the Bethe-Salpeter equation (on r²SCAN's bands) run on Ba3SrTi4O12 in I4mm finished: BSE binding energy of the lowest singlet exciton = 0.478 eV, exciton singlet–triplet splitting = 16.4 meV
the Bethe-Salpeter equation (on r²SCAN's bands) run on RbNaO in #129 finished: BSE binding energy of the lowest singlet exciton = 0.523 eV, exciton singlet–triplet splitting = 94.5 meV, polarization-maximized oscillator strength of the lowest bright excitonic transition = 3.187 per nm³, total oscillator strength of the lowest bright exciton = 2.12 per nm³, offset above S_1 of the lowest singlet exciton that is not optically dark = 0.000 meV, energy of the first bright exciton relative to the lowest singlet exciton = 0.000 meV